Calculated properties

## Ag$_{8}$Ba$_{2}$Cd$_{6}$Pd$_{3}$ (R$\bar{3}$m, #166), (02$\bar{2}$1) slab
r²SCAN results
surface energy: 0.81 J/m2

## CoFePd$_{3}$Sn$_{4}$Ti$_{4}$ (P4$_{2}$mc, #105), (101) slab
r²SCAN results
surface energy: 1.66 J/m2